Within HSE06+D3, wolframite-type MgMoO4 in P2/c is found to have an electronic permittivity of 4.22. trigonal SrMg2H6 in No. 162 was studied in r²SCAN, where its lowest optical phonon at the zone centre (negative if imaginary) equals 110.6 cm⁻¹. La3Ge3Cl2 in C2/m was studied in r²SCAN + SOC (remark: The undoped crystal's own electrons and holes change the coefficient by 10 μV/K or more up to 10²¹ per cm³ at 300 K, up to 10²¹ at 600 K and up to 10²¹ at 900 K, and the second set's often at heavier doping and lower temperature too. Those values, of which some even have their sign reversed, hang on the overlap, and on giving electrons and holes the same relaxation time. r2SCAN can close a real gap. HSE06 gives these bands no gap), where its undoped Seebeck coefficient (best conducting, 300 K) equals -15 μV/K, its undoped Seebeck coefficient (best conducting, 600 K) equals -25 μV/K, its undoped Seebeck coefficient (best conducting, 900 K) equals -35 μV/K, its undoped Seebeck coefficient (second, 300 K) equals 9 μV/K, its undoped Seebeck coefficient (second, 600 K) equals -2 μV/K and its undoped Seebeck coefficient (second, 900 K) equals -22 μV/K. Within r²SCAN, monoclinic ordered Mg0.5Zn0.5S in No. 8 (remark: signs depend on the cell's orientation) is found to have a Pockels coefficient (r23) of -0.17 pm/V, a Pockels coefficient (r42) of -0.07 pm/V, a Pockels coefficient (r53) of -0.07 pm/V and a Pockels coefficient (r31) of 0.02 pm/V. Se_Cu in stannite Cu2CdSiTe4 (site fraction 1/8) was studied in GGA-PBEsol, where its substitution energy equals 1.59 eV. Valence-band holes in triclinic PtSi3As2 in No. 1 was studied in r²SCAN + SOC (remark: The undoped crystal's own electrons and holes change the coefficient by 10 μV/K or more up to 10¹⁸ per cm³ at 600 K and up to 10¹⁹ at 900 K, and the second set's often at heavier doping and lower temperature too. Those values, of which some even have their sign reversed, hang on the gap, and on giving electrons and holes the same relaxation time. r2SCAN usually makes a gap too narrow. HSE06 gives these bands a gap of 0.76 eV), where its Seebeck coefficient at 900 K (doping 1e+19 per cm³) equals 277 μV/K, its Seebeck coefficient at 900 K (doping 1e+20 per cm³) equals 286 μV/K and its Seebeck coefficient at 900 K (doping 1e+21 per cm³) equals 120 μV/K. tetragonal CaAl2Te4 in No. 125 (300 K) was studied in r²SCAN+rVV10, where its lattice thermal conductivity equals 1.8 W/(m K), its isotopically pure lattice thermal conductivity equals 1.9 W/(m K), its lattice thermal conductivity in 100 nm grains equals 1.4 W/(m K), its lattice thermal diffusivity equals 1.5 mm²/s, its isochoric heat capacity equals 1.25 MJ/(m³ K) and its heat capacity weighted anharmonic linewidth percent of frequency equals 2.3. The (100) surface of YAgSn2S4 in P2/m (ending in half a plane of YSn over 2 S, from the bulk band edges) was studied in HSE, where its surface electron affinity equals 3.21 eV.